Simulation summary

Task: estimate the MACE-MPA-0 (machine-learned potential) result for WN (space group P63mc) (remark: doubtful).
Answer: unit cell volume 159.1 Å³ and number of atoms in the cell 16

Q: What does DFT (r2SCAN) give for Zr5Pt3 (space group P6_3/mcm, no. 193)?
A: The unit cell volume (16 atoms) is 318.2 Å³.

Q: What does rev-vdW-DF2 give for Sn3CdSe4 (space group C2/m, no. 12)?
A: The unit cell volume (32 atoms) is 850.8 Å³ and the volume per atom is 26.59 Å³.

Q: What does DFT (r2SCAN) give for Cs11In2O6 (space group P21/c)?
A: The unit cell volume (Z = 2) is 1671 Å³ and the volume per atom is 43.97 Å³.

Task: estimate the EAM (force field) result for PbCu2 (space group I4/mmm, no. 139).
Answer: unit cell volume 107.1 Å³ and number of atoms in the cell 6

Task: estimate the SevenNet-l3i5 (machine-learned potential) result for hcp Tc (space group P63/mmc).
Answer: unit cell volume 29.20 Å³ and number of atoms in the cell 2

Q: What does DFT (LDA) give for HfSb3 (space group Cmcm, no. 63)?
A: The unit cell volume is 380.2 Å³ and the number of atoms in the cell is 16.

Task: estimate the r2SCAN+rVV10 result for CdZnS2 (space group I-42d).
Answer: unit cell volume (16 atoms) 351.5 Å³ and volume per atom 21.97 Å³